formula & space group & method & result \\
\hline
Y$_{2}$CoPdO$_{6}$ & P2$_{1}$/c, no. 14 & hybrid DFT (HSE06) & computed minimum direct band gap 2.54 eV \\
Sr$_{2}$GaCmO$_{5}$ & Fmmm, no. 69 & hybrid DFT (HSE06) & computed minimum direct band gap 4.65 eV; computed E$_{gap}$ with SO coupling 4.30 eV \\